Calculated properties

Compound & Symmetry & Case & Method & Surface ionization potential (IP) [eV] \\
\hline
KSbS₂(1 1 0) slab & No. 15 & top layer K, then S, from the bulk band edges & r2SCAN+rVV10 & 3.86 \\